DFT results

* K6Cd3O (C2/m): LDA unit-cell volume (20 atoms) 688.5 Å³, volume per atom 34.42 Å³
* Bi₂SbAs₅Te₆ (#6): r²SCAN cell volume 422.3 Å³, number of atoms in the cell 14
* Na₃Ba₂Th₃F₁₈ (sodium barium thorium fluoride) (#229): r²SCAN volume of the conventional unit cell 1579 Å³, number of atoms in the cell 104, volume per atom 15.18 Å³
* CoNi₃Ge₂Si₂ (#6): SevenNet-l3i5 (machine-learned potential) volume of the unit cell 102.1 Å³, number of atoms in the cell 8
* Tl₃BiI₄Br₂ (#5): r2SCAN+rVV10 unit cell volume (20 atoms) 848.0 Å³, volume per atom 42.40 Å³
* Nd4Ni13B4 (Cmmm): PBE cell volume V (Z = 2) 587.2 Å³
* NiGeAs (#31): r²SCAN cell volume V 93.78 Å³, number of formula units Z 2
* L12 TiIr₃ (#221): HISS cell volume (Z = 1) 55.83 Å³
* Y-Pd-Al compound Y₃Pd₂Al (#123): PET-OMAD-S (machine-learned potential) conventional cell volume (6 atoms) 128.9 Å³, volume per atom 21.48 Å³
* Ga4PAs3 (I-42m): LDA volume of the unit cell 347.7 Å³, number of formula units Z 2
* HfAs₂O₆F₂ (#164): HSE06+D3 unit cell volume (Z = 1) 168.1 Å³
* AgInTeSe (#24): HSE06+D3 unit-cell volume (Z = 4) 472.3 Å³, volume per atom 29.52 Å³
* CsAcTe₂ (cesium actinium telluride) (#194): SevenNet-l3i5 (machine-learned potential) conventional cell volume 374.5 Å³, number of atoms in the cell 8, volume per atom 46.81 Å³
* ZrGa2-type TiAl₂: MACE-MPA-0 (machine-learned potential) conventional cell volume 189.1 Å³, number of atoms in the cell 12, volume per atom 15.76 Å³
* In₃GaTeSe₃ (#8): PET-MAD-S 1.6+D3(BJ) (machine-learned potential) cell volume V 474.8 Å³, number of atoms in the cell 16, volume per atom 29.67 Å³
* ScGe₂TaO₆ (#225): PBEsol volume of the conventional unit cell 506.7 Å³, number of atoms in the cell 40, volume per atom 12.67 Å³
* GeSiO₄ (#5): PBEsol cell volume V 378.5 Å³, number of formula units Z 4
* CrPd6Au5 (Immm): r²SCAN unit-cell volume 382.3 Å³, number of formula units Z 2, volume per atom 15.93 Å³
* Rh-Pd compound RhPd (#123): AM05 unit cell volume (2 atoms) 27.80 Å³
* Ca-Tc-Zn compound CaTc₂Zn₃ (#191): PBEsol conventional cell volume (6 atoms) 98.94 Å³
* Ti₃CoPd₂Ge₃ (titanium cobalt palladium germanide) (#38): PBE unit cell volume 273.0 Å³, number of formula units Z 2
* ScRu₃Ge (scandium ruthenium germanide) (#11): r²SCAN unit-cell volume 150.9 Å³, number of formula units Z 2, volume per atom 15.09 Å³
* Ta-Rh-Al compound TaRh₂Al (#123): r²SCAN cell volume V 57.61 Å³, number of atoms in the cell 4
* LiCd₂CrF₈ (lithium cadmium chromium fluoride) (#65): r2SCAN+U unit-cell volume 314.2 Å³, number of formula units Z 2